Calculated properties

La₂ScTa (Pmm2) by PET-OMat-S (machine-learned potential) → unit cell volume 107.4 Å³, number of atoms in the cell 4, volume per atom 26.85 Å³
SnPtTe₄ (P2/m) by SG4 → unit cell volume (Z = 1) 158.9 Å³, volume per atom 26.48 Å³
Lu₂NbRu₂Ir (P4/mmm) by DFT (PBEsol) → unit-cell volume 102.7 Å³, number of formula units Z 1, volume per atom 17.11 Å³
Mo2SeTe3 (P3m1) by PET-OMAD-S+D3(BJ) (machine-learned potential) → conventional cell volume 130.5 Å³, number of formula units Z 1
RbNa₂AsCl₆ (R-3) by DFT (r2SCAN) → unit-cell volume (hexagonal axes, 30 atoms) 921.8 Å³
Mo₂Se₅ (P3) by r2SCAN+rVV10 → unit cell volume 915.2 Å³, number of formula units Z 6
half-Heusler HfPtSn by DFT (r2SCAN) → volume of the conventional unit cell 255.4 Å³, number of atoms in the cell 12
Tl2HgSiTe4 (I-42m) by DFT (r2SCAN) → cell volume V 523.6 Å³, number of formula units Z 2
YSc2Pd3 (P4/mmm) by PET-OMAD-S (machine-learned potential) → unit cell volume (Z = 1) 110.9 Å³
Cu₃In (P6₃/mmc) by DFT (r2SCAN) → cell volume V (8 atoms) 110.7 Å³, volume per atom 13.84 Å³
Mg₈LaSb₆ (R-3) by DFT (r2SCAN) → unit cell volume (hexagonal axes, 45 atoms) 1240 Å³, volume per atom 27.56 Å³
Sc3RhC4 (C2/m) by DFT (r2SCAN) → unit-cell volume (Z = 4) 370.9 Å³
Rb₂PtF₆ (P-3m1) by PET-OMat-S (machine-learned potential) → volume of the unit cell 158.4 Å³, number of formula units Z 1, volume per atom 17.59 Å³
C₈H₆Se₂ (P2₁/c) by HSE06+D3 → cell volume V 405.7 Å³, number of formula units Z 2
Ru₅NiSi₆ (C2/m) by DFT (PBEsol) → unit cell volume 292.5 Å³, number of atoms in the cell 24
Sr₂Ag₂CoO₂Se₂ (I4/mmm) by SOGGA11 → unit cell volume (Z = 2) 334.0 Å³
Sc₆VTe₂ (P-62m) by DFT (PBEsol) → unit cell volume (Z = 1) 196.8 Å³
SrC₂ (R-3m) by DFT (r2SCAN) → unit cell volume (hexagonal axes) 446.6 Å³, number of atoms in the cell 27, volume per atom 16.54 Å³
CsCdCO₃F (P-6m2) by r2SCAN+D4 → unit-cell volume (Z = 1) 109.6 Å³
La₄Ni₆Pt₂SiGe₇ (I-42m) by r2SCAN+rVV10 → volume of the conventional unit cell 690.1 Å³, number of formula units Z 2, volume per atom 17.25 Å³
SrCuScF₆ (C2/m) by DFT (r2SCAN) → unit cell volume 995.0 Å³, number of formula units Z 8
NaBaBi (P-62m) by SevenNet-l3i5 (machine-learned potential) → volume of the conventional unit cell (9 atoms) 340.3 Å³
RbTlIn₂I₂Cl₂ (P2/m) by DFT (r2SCAN) → volume of the conventional unit cell 322.7 Å³, number of formula units Z 1, volume per atom 40.34 Å³
Pb4S3Se (Cmmm) by SevenNet-l3i5 (machine-learned potential) → unit-cell volume 445.5 Å³, number of atoms in the cell 16, volume per atom 27.84 Å³